HgAsP (space group R3m); r2SCAN meta-GGA; unit cell volume (hexagonal axes, Z = 3) 233.9 Å³